Computed values

We ran r2SCAN on orthorhombic Ru2CuAl in Pmm2 and found that its unit-cell volume (4 atoms) is 53.02 Å³.
We ran revPBE on orthorhombic BaTi4O9 in Pmmn and found that its unit-cell volume (28 atoms) is 365.1 Å³.
When orthorhombic NbW in Cmmm is calculated with SevenNet-l3i5 (machine-learned potential), the unit-cell volume (Z = 2) is 68.27 Å³.
When orthorhombic NaCaSb in Pnma is calculated with r2SCAN, the unit-cell volume is 378.2 Å³ and the number of atoms in the cell is 12.
When monoclinic CuMnO2 in C2/m is calculated with r²SCAN+U, at 300 K with vibrations, the unit-cell volume is 93.60 Å³ and the number of atoms in the cell is 8.
When AlBAs2 in P-6m2 is calculated with PBE+D3(BJ), the unit-cell volume (4 atoms) is 85.12 Å³.
When K2TiRuC6 in Fm-3m is calculated with OFR2, the unit-cell volume (Z = 4) is 549.4 Å³ and the volume per atom is 13.74 Å³.
We ran r2SCAN on orthorhombic Pd6Au3In2Sb in Immm and found that its unit-cell volume (Z = 2) is 406.2 Å³ and its volume per atom is 16.92 Å³.
When trigonal NbVF6 in P-31c is calculated with PBE, the unit-cell volume is 224.2 Å³ and the number of formula units Z is 2.
We ran PBEsol on In2Ge in C2/m and found that its unit-cell volume is 282.0 Å³ and its number of formula units Z is 4.
We ran MACE-MPA-0 (machine-learned potential) on KH2N in I-4 and found that its unit-cell volume is 621.0 Å³ and its number of formula units Z is 8.
When tetragonal CaSi2 in I41/amd is calculated with MACE-MPA-0 (machine-learned potential), the unit-cell volume (12 atoms) is 244.1 Å³.
When MgZnS2 in Pmn21 is calculated with PBEsol, the unit-cell volume is 166.7 Å³, the number of formula units Z is 2 and the volume per atom is 20.83 Å³.
We ran PBEsol on trigonal InGaAlP3 in P3m1 and found that its unit-cell volume is 131.5 Å³ and its number of atoms in the cell is 6.
When Y2ZnC in P63/mmc is calculated with PET-OMat-S (machine-learned potential), the unit-cell volume (Z = 2) is 170.6 Å³.
When tetragonal Sc2RuZn2 in I4/mmm is calculated with BLYP, the unit-cell volume is 180.7 Å³ and the number of formula units Z is 2.
We ran PBE+D3(BJ) on rock-salt NaCl in Fm-3m and found that its unit-cell volume (Z = 4) is 172.8 Å³.
When rhombohedral TiSn3S5Se3 in R3m is calculated with HSE06, the unit-cell volume (hexagonal axes, 36 atoms) is 866.0 Å³.
When monoclinic Cu3(SeO3)2Cl2 in C2/m is calculated with r²SCAN+U+rVV10, the unit-cell volume is 388.7 Å³, the number of atoms in the cell is 26 and the volume per atom is 14.95 Å³.
We ran r2SCAN on hexagonal Zr4GaC3 in P63/mmc and found that its unit-cell volume (Z = 2) is 241.3 Å³ and its volume per atom is 15.08 Å³.
When orthorhombic IrCuAl2 in Cmme is calculated with r2SCAN, the unit-cell volume is 212.6 Å³ and the number of atoms in the cell is 16.
We ran r2SCAN on rhombohedral TiWCN in R3m and found that its unit-cell volume (hexagonal axes) is 121.1 Å³ and its number of atoms in the cell is 12.
When Zr7Mo in P4/mmm is calculated with PET-OMat-S (machine-learned potential), the unit-cell volume is 174.0 Å³ and the number of formula units Z is 1.
When orthorhombic Sr3Al5P in Amm2 is calculated with r2SCAN, the unit-cell volume (36 atoms) is 950.8 Å³.
When monoclinic Ni5Sb2 in C2/m is calculated with PBE, the unit-cell volume is 384.7 Å³, the number of atoms in the cell is 28 and the volume per atom is 13.74 Å³.
We ran r²SCAN+rVV10 on orthorhombic CsBrCl2 in Pnma and found that its unit-cell volume is 540.8 Å³, its number of atoms in the cell is 16 and its volume per atom is 33.80 Å³.
We ran r2SCAN on Ti5Pt in Cmmm and found that its unit-cell volume is 198.7 Å³ and its number of atoms in the cell is 12.
We ran r2SCAN on hexagonal Y4CuC2S in P-6m2 and found that its unit-cell volume is 155.2 Å³ and its number of atoms in the cell is 8.
When SnGe in I-4m2 is calculated with GFN1-xTB (tight binding), the unit-cell volume is 80.08 Å³, the number of formula units Z is 2 and the volume per atom is 20.02 Å³.
When monoclinic CdMgZn2O4 in Pm is calculated with r2SCAN, the unit-cell volume is 103.2 Å³ and the number of formula units Z is 1.
When monoclinic HgAlInS2Te2 in C2 is calculated with WC, the unit-cell volume is 398.7 Å³ and the number of atoms in the cell is 14.
We ran PET-OMat-S (machine-learned potential) on monoclinic Mo3CrN4 in P2/m and found that its unit-cell volume is 77.11 Å³ and its number of atoms in the cell is 8.